Calculated properties

With MACE-MPA-0 (machine-learned potential), we obtain for Zr3GeO8 (space group P-43m) a lowest zone-center optical phonon frequency (negative if imaginary) of 120.4 cm⁻¹.
With MACE-MPA-0 (machine-learned potential), we obtain for ordered Hf0.5Zr0.5TiAs (space group I4mm) (at a pressure of 10 GPa) a lowest zone-center optical phonon frequency (negative if imaginary) of 113.7 cm⁻¹.
With PBEsol, we obtain for CdSr2O2Br2 (space group C2/m) a lowest zone-center optical phonon frequency (negative if imaginary) of 60.57 cm⁻¹, an average high-frequency dielectric constant of 3.967 and a zero-frequency electronic refractive index (directional average) of 1.992.
Calculations on SnCoLa3 (space group Pm-3m) (+1.6% biaxial strain parallel to (111), zero out-of-plane strain) with SevenNet-l3i5 (machine-learned potential) yield a lowest zone-center optical phonon frequency (negative if imaginary) of 37.87 cm⁻¹.
With PBEsol, we obtain for Sc3Co6AlIn2 (space group C2/m) a lowest zone-center optical phonon frequency (negative if imaginary) of 95.53 cm⁻¹.
Calculations on CuSiO3 (space group Pmma) (+1.5% [010] uniaxial strain) with HSE06+D3(BJ) (remark: not the ground state) yield a lowest zone-center optical phonon frequency (negative if imaginary) of 46.25 cm⁻¹.
Calculations on CdBe4S2Se3 (space group Imm2) (+3% uniaxial strain along [010], other dimensions held) with PBEsol yield a lowest zone-center optical phonon frequency (negative if imaginary) of 50.93 cm⁻¹, an average high-frequency dielectric constant of 6.222 and a zero-frequency electronic refractive index (directional average) of 2.494.
With PBEsol, we obtain for CuPtW (space group I4mm) a lowest zone-center optical phonon frequency (negative if imaginary) of 123.3 cm⁻¹, a phonon resistivity ρph perpendicular to c at T = 300 K of 11.58 μΩ-cm, a phonon-limited electrical resistivity ρc at 300 K of 17.96 μΩ-cm, an e-ph coupling constant of 0.269 and a 300 K electron mean free path of 9.869 nm.